Simulation summary

PET-OMat (a learned potential that was trained on PBE), at its own relaxed structure and not DFT's gives rock-salt rubidium hydride (#225) a unit-cell volume of 221.5 Å³, a number of atoms in the cell of 8 and a volume per atom of 27.69 Å³.

r²SCAN+rVV10 predicts that lithium lead iodide (#11) has a cell volume V (Z = 2) of 386.1 Å³ and a volume per atom of 38.61 Å³.

BLYP predicts that YScPtPd (#216) has a conventional cell volume of 328.5 Å³ and a number of atoms in the cell of 16.

GGA-PBEsol predicts that Ti$_{3}$FeO$_{6}$ (#36) has a unit-cell volume (40 atoms) of 376.7 Å³.